First-principles data

the Ta-Nb-Al compound TaNb2Al12 (space group Cm) was studied in GGA-PBEsol, where its cell volume (Z = 2) equals 502.1 Å³.
Within GGA-PBEsol, orthorhombic lanthanum titanium trioxide (space group Pnma) is found to have a cell volume of 240.5 Å³ and a number of formula units Z of 4.
Rb2ThAu2S4 (space group C2/m) was studied in r²SCAN, where its cell volume (Z = 2) equals 483.6 Å³.
zinc tin nitride (ZnSnN2) (space group P3m1) was studied in SevenNet-l3i5 (machine-learned potential), where its cell volume (Z = 1) equals 56.47 Å³.
the Li-Ce-Bi compound Li3CeBi2 (space group P-3m1) was studied in HISS, where its cell volume equals 144.7 Å³, its number of formula units Z equals 1 and its volume per atom equals 24.12 Å³.
Tl2PoSe4 (space group Pmc21) was studied in r2SCAN+rVV10, where its cell volume equals 838.3 Å³ and its number of atoms in the cell equals 28.
Within MACE-MPA-0 (machine-learned potential), the Ru-Rh compound Ru2Rh (space group I4/mmm) is found to have a cell volume of 84.63 Å³ and a number of atoms in the cell of 6.
ordered Cd0.5Zn0.5CuO2 (space group Cmmm) was studied in GGA-PBEsol, where its cell volume (16 atoms) equals 164.3 Å³.
Ruddlesden–Popper Sn2Ba3O7 was studied in r2SCAN+rVV10, where its cell volume equals 367.0 Å³ and its number of formula units Z equals 2.
Cu2TeSe (space group P-6m2) was studied in GGA-PBE, where its cell volume (4 atoms) equals 76.26 Å³.
Hf3S4Te2 (space group C2/m) was studied in r2SCAN+D3(BJ), where its cell volume equals 474.5 Å³ and its number of atoms in the cell equals 18.
the Ca-Au-Sn compound Ca4Au5Sn3 (space group Cm) was studied in r²SCAN, where its cell volume equals 569.3 Å³ and its number of atoms in the cell equals 24.
SnSi4Ge2C (space group Pm) was studied in GGA-PBEsol, where its cell volume equals 154.3 Å³ and its number of atoms in the cell equals 8.
the Ta-Ru compound Ta5Ru (space group Cmmm) was studied in GGA-PBEsol, where its cell volume (12 atoms) equals 201.5 Å³.
Ga2Se5 (space group I4/m) was studied in HSE06+D3, where its cell volume equals 321.2 Å³ and its number of atoms in the cell equals 14.
NbTi5C6 (space group P-3m1) was studied in GGA-PBEsol, where its cell volume equals 121.1 Å³ and its number of formula units Z equals 1.
Within GGA-PBEsol, the Cu-Pt compound Cu2Pt (space group P-3m1) is found to have a cell volume of 38.50 Å³ and a number of atoms in the cell of 3.
Within CHGNet 0.3.0 (machine-learned potential), the cadmium vanadium aluminum oxide CdVAlO4 (space group Imma) is found to have a cell volume of 325.6 Å³ and a number of formula units Z of 4.
delafossite RhCuO2 (space group R-3m) was studied in PET-MAD-S 1.6 (machine-learned potential), where its cell volume (hexagonal axes) equals 140.5 Å³, its number of formula units Z equals 3 and its volume per atom equals 11.71 Å³.
AuGeSb (space group F-43m) was studied in r²SCAN, where its cell volume (Z = 4) equals 280.8 Å³.
Within r2SCAN+rVV10, InSnSb (space group P3m1) is found to have a cell volume of 209.6 Å³ and a number of formula units Z of 2.
K2NiF4-type calcium orthogermanate was studied in HSE, where its cell volume (Z = 2) equals 162.8 Å³.
Within GGA-PBEsol, the yttrium scandium indium nitride YSc2In3N6 (space group P3m1) is found to have a cell volume of 148.6 Å³ and a number of atoms in the cell of 12.
Within GGA-PBEsol, ordered Ga0.5Al0.5Ni (space group Fm-3m) is found to have a cell volume of 188.2 Å³ and a number of atoms in the cell of 16.
the silver lithium titanium sulfide Ag2Li2TiS4 (space group I-42m) was studied in PET-OMat-S (machine-learned potential), where its cell volume (Z = 2) equals 385.3 Å³.
Within revPBE0, SrNbNO2 (space group I4/mcm) is found to have a cell volume of 260.3 Å³, a number of formula units Z of 4 and a volume per atom of 13.01 Å³.
cubic PbZrO3 (space group Pm-3m) was studied in GGA-PBEsol, where its cell volume (Z = 1) equals 70.68 Å³.
Within GGA-PBEsol, Au4AgSn (space group C2/m) is found to have a cell volume of 213.8 Å³ and a number of formula units Z of 2.
Within PET-OMAD-S (machine-learned potential), PtS (space group P42/mmc) is found to have a cell volume (4 atoms) of 73.18 Å³ and a volume per atom of 18.29 Å³.
Within GGA-PBEsol, VHf2CN2 (space group Imm2) (remark: not the ground state; doubtful) is found to have a cell volume of 129.5 Å³ and a number of atoms in the cell of 12.
the thorium gold nitride ThAu2N (space group Cmcm) was studied in r²SCAN, where its cell volume equals 321.9 Å³ and its number of formula units Z equals 4.
Within HSE, the La-Pd-Cu compound LaPdCu2 (space group R3m) is found to have a cell volume (hexagonal axes) of 237.4 Å³ and a number of atoms in the cell of 12.